First-principles data

| Compound | Space group | Theory | Result |
|---|---|---|---|
| cubic intermetallic Y7Mg | Fm-3m | DFT-r2SCAN | energy above the convex hull 102 meV atom⁻¹; cohesive energy per atom 3.74 eV/atom; electronic DOS g(EF) 1.40 per eV per atom; Sommerfeld parameter γ from the bare DOS at EF 26.40 mJ/(mol K²); crystallographic density Dx 4.19 g/cc |
| hexagonal intermetallic CaZnPb | P6_3mc | DFT-r2SCAN | energy above the convex hull 0.0 meV atom⁻¹; cohesive energy per atom 2.62 eV/atom; electronic DOS g(EF) 0.10 per eV per atom; Sommerfeld parameter γ from the bare DOS at EF 0.72 mJ/(mol K²); crystallographic density Dx 6.98 g/cc; DFT+SOC formation energy -0.503 eV/atom |